Computed values

- Mg2RhAlIn2 in C2/m: PET-MAD-S 1.6 (machine-learned potential) (remark: doubtful: the cell and its end members may not have kept one structure) formation energy referenced to the R-3m phases of Mg2RhAl3 and Mg2RhIn3 15.89 meV atom⁻¹